Simulation summary

Task: estimate the HSE06 result for Fe6Co3SiGe2 (C2/m) (remark: another spin order may be lower).
Answer: net moment per formula unit 23.74 μB

Task: estimate the r2SCAN+rVV10 result for Bi3GaSe6 (C2).
Answer: net moment per formula unit 0.00 μB

Task: estimate the r2SCAN+rVV10 result for Cs2CuFeO4 (I-4).
Answer: net moment per formula unit 3.00 μB

Task: estimate the PBEsol result for VTe5 (Cmcm) (remark: other calculations of this phase find no net moment).
Answer: net moment per formula unit 0.99 μB

Task: estimate the r²SCAN result for ScIrAl (Cmcm).
Answer: net moment per formula unit 0.00 μB

Q: What does r²SCAN give for InAsSe (Pbam)?
A: The net moment per formula unit is 0.00 μB.

Q: What does r2SCANh give for Na4FeO4 (C2/c)?
A: The net moment per formula unit is 4.00 μB.

Q: What does LDA give for MgMn2O3 (Immm) (remark: not the ground state)?
A: The net moment per formula unit is 9.84 μB.

Task: estimate the PBEsol result for Au5CoNi2 (I4/mmm) (remark: doubtful; another spin order may be lower).
Answer: net moment per formula unit 2.60 μB

Q: What does HSE06 give for Mg3Mn2N4 (C2/m)?
A: The net moment per formula unit is 0.00 μB.

Q: What does r²SCAN give for La2CoGa6 (Fm-3m) (remark: the magnetic order is undecided)?
A: The net moment per formula unit is 0.00 μB.

Task: estimate the r²SCAN result for Al32AsN31 (P-43m).
Answer: net moment per formula unit 0.00 μB

Task: estimate the r2SCAN+rVV10 result for LaYS3 (Cmcm).
Answer: net moment per formula unit 0.00 μB

Task: estimate the HISS result for W4Mn (I4/m) (remark: other calculations of this phase find no net moment).
Answer: net moment per formula unit 2.87 μB

Q: What does r²SCAN give for VPSe (Immm) (remark: another spin order may be lower)?
A: The net moment per formula unit is 0.66 μB.

Task: estimate the r²SCAN result for Hf2Rh3IrZn2 (Pn-3m).
Answer: net moment per formula unit 0.00 μB

Task: estimate the r²SCAN result for Sr2ZnH6 (Fm-3m).
Answer: net moment per formula unit 0.00 μB

Task: estimate the PBEsol result for HfIn4C4 (P-3m1).
Answer: net moment per formula unit 0.00 μB

Q: What does PBE give for Ti3Fe2Al3 (P4/mmm)?
A: The net moment per formula unit is 0.00 μB.

Task: estimate the r²SCAN result for Sr2NI (R-3m).
Answer: net moment per formula unit 0.00 μB

Task: estimate the r²SCAN result for Nb8Fe7CoSb8 (F-43m).
Answer: net moment per formula unit 0.00 μB

Task: estimate the PBE result for MnFe2Ni (Pmmm) (remark: doubtful; another spin order may be lower).
Answer: net moment per formula unit 2.41 μB

Task: estimate the r2SCANh result for CuInZrS3 (Cmcm).
Answer: net moment per formula unit 0.00 μB

Task: estimate the LDA result for MnRuNiAl (F-43m).
Answer: net moment per formula unit 3.75 μB

Task: estimate the rev-vdW-DF2 result for GeBrCl (P4mm).
Answer: net moment per formula unit 0.00 μB

Q: What does r²SCAN give for GaTaO4 (I41md)?
A: The net moment per formula unit is 0.00 μB.

Q: What does r²SCAN give for Tl4WO5 (Pc)?
A: The net moment per formula unit is 0.00 μB.

Task: estimate the r2SCAN+U result for Rb2CrCl2F4 (I4/mmm).
Answer: net moment per formula unit 0.00 μB

Task: estimate the r²SCAN result for YPbGe (Cmcm).
Answer: net moment per formula unit 0.00 μB

Task: estimate the r²SCAN result for Ba6Y6RhPd24Zn8 (R3m).
Answer: net moment per formula unit 0.00 μB

Task: estimate the r2SCAN+U result for Mg30NbVO32 (P4/mmm).
Answer: net moment per formula unit 0.00 μB

Task: estimate the r²SCAN result for NdO(OH) (P21/m) (remark: 4f moments left out).
Answer: net moment per formula unit 0.00 μB